Computed values

matlockite-type GdOCl / r2SCAN / net magnetic moment μ 0.00 μB per atom
monoclinic SrAlSiP3 (space group P2_1, no. 4) / r2SCAN / average distance d_avg from P to the 2 nearest atoms 2.280 Å
tetragonal MgY2Ag5 (space group I4/mmm, no. 139), La replacing Y (LaY), 1 in 8 / PBEsol / density of states within about 0.4 eV of the Fermi energy 0.577 states/eV per atom
monoclinic MgZnNi4O8 (space group C2/m, no. 12) / r²SCAN+U / effective mass of holes in the b direction 0.84 mₑ / hole eff. mass (7° from ab-plane normal) 5.5 mₑ / hole effective mass mh* at 7° from [100] 23 mₑ